Computed values

Task: estimate the r2SCAN meta-GGA result for Al<sub>17</sub>O<sub>21</sub>N<sub>3</sub> (P1) (remark: signs depend on the cell's orientation).
Answer: piezoelectric modulus d<sub>11</sub> -0.2 pC/N, piezoelectric modulus d<sub>12</sub> 0.3 pC/N, piezoelectric modulus d<sub>13</sub> -0.2 pC/N, piezoelectric modulus d<sub>14</sub> -0.1 pC/N, piezoelectric modulus d<sub>15</sub> 0.3 pC/N and piezoelectric modulus d<sub>16</sub> 0.1 pC/N

Q: What does r2SCAN meta-GGA give for BiMg<sub>2</sub>CaN (P4/mmm)?
A: The computed E<sub>g</sub> is 0.00 eV.

Task: estimate the DFT-LDA result for NiHfSi<sub>4</sub> (C2/m).
Answer: mean atomic volume 14.9 A^3/atom

Q: What does r2SCAN meta-GGA give for Ca<sub>4</sub>DyO<sub>10</sub>B<sub>3</sub> (Cm)?
A: The maximum Pockels coefficient r<sub>max</sub> is 2.17 pm/V, the max. electro-optic FOM (n³r) is 11.6 pm/V and the largest n³r divided by the dielectric constant along the field is 1.10 pm/V.

Q: What does r2SCAN meta-GGA give for Ti<sub>2</sub>Ge (P-62m)?
A: The a-axis plasma energy is 1.6 eV and the plasma energy along the c axis is 4.0 eV.

Q: What does r2SCAN+rVV10 give for Al<sub>4</sub>Na<sub>3</sub>KTe<sub>6</sub> (C2/m)?
A: The heat of formation is -0.81 eV per atom.

Task: estimate the r2SCAN+rVV10 result for AgMnTe3 (C2/c).
Answer: distance between the nearest manganese and tellurium atoms 2.73 Å and distance between the nearest silver and tellurium atoms 2.76 Å

Q: What does HSE06 hybrid DFT give for phosphorus-site carbon (C<sub>P</sub>) in Na<sub>3</sub>BP<sub>2</sub> (P2<sub>1</sub>/c) (crystallographic site 4e, x/a = 0.45, y/b = 0.06, z/c = 0.73) (remark: further charges may be stable)?
A: The (-/0) CTL above the VBM is 0.75 eV and the (-/0) CTL below the CBM is 1.85 eV.

Q: What does r2SCAN meta-GGA give for Sc<sub>4</sub>SbS<sub>3</sub> (P6<sub>3</sub>/mmc)?
A: The mean Bader effective charge Q<sub>B</sub> of Sc is 1.60 e, the mean Bader effective charge Q<sub>B</sub> of Sb is -1.49 e and the mean Bader effective charge Q<sub>B</sub> of S is -1.63 e.

Task: estimate the r2SCAN meta-GGA result for the (001) surface of Zn<sub>2</sub>OS (I-42d) (terminated by half a plane of Zn over OS).
Answer: displacement of surface zinc atoms away from the middle of the slab -0.86 Å

Task: estimate the r2SCAN meta-GGA result for amorphous Ge10Se60Te30 (remark: a learned potential made the glass).
Answer: static dielectric constant ε<sub>0</sub> 17.1

Task: estimate the HSE06 + SOC result for electrons in the conduction band of zinc molybdate (ZnMoO<sub>4</sub>) (C2/c).
Answer: thermoelectric power (TEP) at 600 K with doping of 1e+18 per cubic centimetre -735 μV/K, thermoelectric power (TEP) at 600 K with doping of 1e+19 per cubic centimetre -537 μV/K, thermoelectric power (TEP) at 600 K with doping of 1e+20 per cubic centimetre -339 μV/K and thermoelectric power (TEP) at 600 K with doping of 1e+21 per cubic centimetre -150 μV/K

Q: What does r2SCAN meta-GGA give for Re<sub>2</sub>P<sub>5</sub> (P-1)?
A: The C24 is -29.9 GPa, the C25 is 15.1 GPa, the C26 is -5.5 GPa, the C34 is 11.6 GPa, the C35 is 18.2 GPa and the C36 is 10.3 GPa.

Task: estimate the DFT-LDA result for TiZrHf<sub>4</sub>N<sub>2</sub> (Cmmm) (superlattice with 2/2 periodicity).
Answer: density of states N(E) averaged over approximately E<sub>F</sub> ± 0.4 eV 0.582 states/eV per atom

Q: What does r2SCAN with HSE06 band edges give for praseodymium-site erbium (Er<sub>Pr</sub>) in Ga<sub>2</sub>Pr<sub>4</sub>O<sub>9</sub> (P2<sub>1</sub>/c) (crystallographic site 4e, x/a = 0.47, y/b = 0.59, z/c = 0.19)?
A: The free-to-bound emission linewidth at 300 K (electron capture in charge state +1) is 0.67 eV.

Task: estimate the r2SCAN meta-GGA result for antiperovskite Lu3InN (Pm-3m).
Answer: In 5p PDOS per atom integrated over occupied states 2.5, band center ε_5p − E<sub>F</sub> of occupied In states -2.34 eV, N 2p PDOS per atom integrated over occupied states 4.1 and band center ε_2p − E<sub>F</sub> of occupied N states -4.68 eV

Q: What does PBEsol+DMFT at 600 K with a fixed double counting give for Co<sub>3</sub>MnSc<sub>2</sub> (P6<sub>3</sub>/mmc) (double counting: fixed, bands: pbesol, kelvin: 600)?
A: The magnetic-ion share of the DMFT DOS at the gap edge where that share is smaller (0 if gapless or if a wide band sets the gap) is 0.00 %.

Task: estimate the DFT-LDA result for a neutral Br monovacancy (V_{Br}) (site 2 of 2) in AgMnBr₃ (#12) (30-atom host supercell) (remark: doubtful: the moment doesn't fit the electron count, so bands are partly filled on this k-mesh).
Answer: total spin moment per cell 29.11 Bohr magnetons and largest local spin magnetic moment μ<sub>spin</sub> 4.738 Bohr magnetons

Q: What does r2SCAN meta-GGA give for AlZn<sub>4</sub>Ni<sub>5</sub> (P4/mmm)?
A: The interband part of Im ε(ω) at a photon energy of 3 eV is 6.7 and the interband part of Im ε(ω) at a photon energy of 5 eV is 7.9.

Task: estimate the PET-OMAD-S (machine-learned potential) result for Ag5Au2 (C2/m) (+2% biaxial strain in the (100) plane, other dimensions held).
Answer: strain energy E<sub>s</sub> 10.61 meV per atom and average in-plane stress (σ<sub>xx</sub> + σ<sub>yy</sub>)/2 (tensile > 0) 4.889 GPa

Q: What does r2SCAN+rVV10 give for CuCeRbSe<sub>3</sub> (Cmcm)?
A: The Rb 4p PDOS per atom integrated over occupied states is 6.0, the centre of gravity of the occupied Rb 4p states with respect to the top of the valence band is -10.55 eV, the Ce 5d PDOS per atom integrated over occupied states is 2.2, the Ce 4f PDOS per atom integrated over occupied states is 1.1, the centre of gravity of the occupied Ce 4f states with respect to the top of the valence band is -0.74 eV and the Cu 3d PDOS per atom integrated over occupied states is 9.7.

Task: estimate the TM result for Ti<sub>2</sub>YN<sub>3</sub> (I4/mmm) (biaxial ε<sub>∥</sub> = -1%, (001) plane).
Answer: computed E<sub>g</sub> 0.00 eV

Q: What does r2SCAN meta-GGA give for Zr2Mo3Mn (R-3m)?
A: The net spin moment is 0.00 μB per atom.

Task: estimate the PBEsol+DMFT result for PtCo<sub>8</sub>Nb<sub>3</sub> (P3m1).
Answer: maximum long-time d-shell magnetic moment in the paramagnetic phase 0.491 Bohr magnetons, max. instantaneous d moment 1.759 Bohr magnetons and mass enhancement factor 1.617